We ran r²SCAN + spin-orbit coupling on VNi4Pt (No. 11) and found that its V orbital moment for magnetization along the b axis is -0.003 μ_B. When Pd9PtCu2 (P4/mmm) is calculated with r²SCAN + spin-orbit coupling, the m_orb(Cu) for M ∥ c is 0.005 μ_B. When CoNi2 (No. 62) is calculated with r²SCAN + spin-orbit coupling, the m_orb(Co) for M ∥ c is 0.076 μ_B. When YMnNi2 (R-3m) is calculated with r²SCAN + spin-orbit coupling, the μ_orb of Ni (spins ∥ a) is 0.007 μ_B. We ran r²SCAN + spin-orbit coupling on L21 Rh2MnPb and found that its μ_orb of Rh (spins ∥ a) is 0.024 μ_B and its μ_orb of Mn (spins ∥ a) is 0.020 μ_B. When CoPd9Cu2 (No. 123) is calculated with r²SCAN + spin-orbit coupling, the m_orb(Co) for M ∥ c is 0.084 μ_B and the μ_orb of Co (spins ∥ a) is 0.080 μ_B. We ran r²SCAN + spin-orbit coupling on Sc2ZrFe (No. 44) and found that its μ_orb of Zr (spins ∥ a) is -0.006 μ_B. When NbNi4Pt (No. 216) is calculated with r²SCAN + spin-orbit coupling, the μ_orb of Ni (spins ∥ a) is 0.013 μ_B and the μ_orb of Pt (spins ∥ a) is 0.016 μ_B. We ran r²SCAN + spin-orbit coupling on CoPd3 (I4/mmm) and found that its m_orb(Co) for M ∥ c is 0.088 μ_B and its μ_orb of Co (spins ∥ a) is 0.085 μ_B. We ran r²SCAN + spin-orbit coupling on Hf2Fe2Ir2ZnAl (No. 115) and found that its m_orb(Fe) for M ∥ c is 0.060 μ_B, its μ_orb of Fe (spins ∥ a) is 0.055 μ_B and its μ_orb of Ir (spins ∥ a) is 0.008 μ_B. When Hf3Co2NiGa3 (No. 189) is calculated with r²SCAN + spin-orbit coupling, the μ_orb of Co (spins ∥ a) is 0.050 μ_B. When Ni4PdCu4 (No. 139) is calculated with r²SCAN + spin-orbit coupling, the Ni orbital moment for magnetization along [1 −1 0] is 0.047 μ_B and the m_orb(Ni) for M ∥ c is 0.046 μ_B. We ran r²SCAN + spin-orbit coupling on Ti3Mn2Rh (No. 123) and found that its m_orb(Rh) for M ∥ c is 0.005 μ_B and its μ_orb of Rh (spins ∥ a) is 0.006 μ_B. When Fe2CoInN (No. 123) is calculated with r²SCAN + spin-orbit coupling, the m_orb(Co) for M ∥ c is 0.068 μ_B, the m_orb(In) for M ∥ c is -0.002 μ_B and the m_orb(N) for M ∥ c is 0.003 μ_B. We ran r²SCAN + spin-orbit coupling on Y3Co2Pt (No. 123) and found that its m_orb(Pt) for M ∥ c is -0.007 μ_B, its m_orb(Co) for M ∥ c is 0.051 μ_B and its μ_orb of Co (spins ∥ a) is 0.055 μ_B. We ran r²SCAN + spin-orbit coupling on alpha-MnO2 and found that its μ_orb of Mn (spins ∥ a) is -0.015 μ_B. When TiMnCo2 (No. 123) is calculated with r²SCAN + spin-orbit coupling, the m_orb(Ti) for M ∥ c is -0.014 μ_B, the m_orb(Co) for M ∥ c is 0.039 μ_B and the μ_orb of Co (spins ∥ a) is 0.040 μ_B. We ran r²SCAN + spin-orbit coupling on Zr3Fe3GaGe2 (No. 189) and found that its μ_orb of Zr (spins ∥ a) is -0.001 μ_B, its μ_orb of Fe (spins ∥ a) is 0.068 μ_B and its Fe orbital moment for magnetization along [120] is 0.067 μ_B. We ran r²SCAN + spin-orbit coupling on CuSeO3 (P21/m) and found that its orbital moment per Cu atom for M ∥ [1 0 0.60] is 0.025 μ_B and its Cu orbital moment for magnetization along the b axis is 0.046 μ_B. We ran r²SCAN + spin-orbit coupling on MnInF6 (P-1) and found that its orbital moment per Mn atom for M ∥ [1 −0.72 −0.47] is -0.030 μ_B. We ran r²SCAN + spin-orbit coupling on Lu2FeGa8 (No. 123) and found that its μ_orb of Fe (spins ∥ a) is 0.067 μ_B. When Ag2ZrF7 (C2/c) is calculated with r²SCAN + spin-orbit coupling, the orbital moment per Ag atom for M ∥ [1 0 −0.18] is 0.023 μ_B and the Ag orbital moment for magnetization along the b axis is 0.084 μ_B. We ran r²SCAN + spin-orbit coupling on Mn2TiSb (No. 225) and found that its μ_orb of Mn (spins ∥ a) is 0.015 μ_B, its μ_orb of Ti (spins ∥ a) is -0.011 μ_B and its μ_orb of Sb (spins ∥ a) is -0.003 μ_B. We ran r²SCAN + spin-orbit coupling on MnNiPtAl (No. 119) and found that its μ_orb of Pt (spins ∥ a) is 0.032 μ_B. We ran r²SCAN + spin-orbit coupling on MgV4S8 (No. 216) and found that its μ_orb of V (spins ∥ a) is -0.017 μ_B. We ran r²SCAN + spin-orbit coupling on Ca3FeN3 (P63/m) and found that its m_orb(Ca) for M ∥ c is -0.002 μ_B, its m_orb(Fe) for M ∥ c is -0.019 μ_B, its μ_orb of Ca (spins ∥ a) is 0.000 μ_B and its μ_orb of N (spins ∥ a) is 0.001 μ_B. We ran r²SCAN + spin-orbit coupling on MoCoIr2 (No. 63) and found that its m_orb(Co) for M ∥ c is 0.049 μ_B. We ran r²SCAN + spin-orbit coupling on Zr4Co3Ru (No. 47) and found that its m_orb(Ru) for M ∥ c is 0.002 μ_B. We ran r²SCAN + spin-orbit coupling on PbMnVCl6 (No. 163) and found that its m_orb(V) for M ∥ c is -0.035 μ_B and its V orbital moment for magnetization along [1 −1 0] is -0.034 μ_B. When TaFe4B2 (No. 65) is calculated with r²SCAN + spin-orbit coupling, the μ_orb of Ta (spins ∥ a) is -0.006 μ_B. We ran r²SCAN + spin-orbit coupling on Sc2TiZn (No. 123) and found that its m_orb(Ti) for M ∥ c is -0.011 μ_B and its μ_orb of Ti (spins ∥ a) is -0.014 μ_B. We ran r²SCAN + spin-orbit coupling on Ti5TaIn2 (I4/mmm) and found that its μ_orb of Ta (spins ∥ a) is -0.015 μ_B.